First-principles data

## Cu2SeBr2 in Pmmm, orthorhombic
rev-vdW-DF2 results
unit cell volume (5 atoms): 131.0 Å³

## Ti5Ni3Pd3Al in Imm2, orthorhombic
PBEsol results
volume of the unit cell (24 atoms): 333.2 Å³

## AuZn5 in Amm2, orthorhombic
PET-MAD-S 1.6 (machine-learned potential) results
cell volume (12 atoms): 177.1 Å³

## ordered Sc0.25In0.75N in Pm-3m, cubic
r²SCAN results
unit-cell volume: 99.28 Å³
number of atoms in the cell: 8

## Na4PtPdF12 in R-3m, rhombohedral
PET-MAD-S 1.6 (machine-learned potential) results
volume of the conventional unit cell (hexagonal axes): 713.4 Å³
number of formula units Z: 3

## r-TiAl2
MEAM (force field) results
cell volume: 395.5 Å³
number of formula units Z: 8

## TiSeHBr in R3m
r²SCAN+D3(BJ) results
conventional cell volume (hexagonal axes): 200.3 Å³
number of formula units Z: 3
volume per atom: 16.69 Å³

## Ni8RhTe8 in Fm-3m, cubic
r²SCAN results
conventional cell volume (68 atoms): 1396 Å³

## Hf3FeNi6 in P-1, triclinic
PBE results
cell volume V (Z = 2): 270.4 Å³
volume per atom: 13.52 Å³

## MnPtTe3 in P-3m1, trigonal
r²SCAN+rVV10 results
cell volume: 267.7 Å³
number of atoms in the cell: 10

## NaHfOsH6 in F-43m, cubic
r²SCAN results
cell volume: 306.4 Å³
number of atoms in the cell: 36
volume per atom: 8.510 Å³

## IrNiCoCu in P3m1, trigonal
LDA results
unit cell volume (Z = 1): 46.54 Å³
volume per atom: 11.63 Å³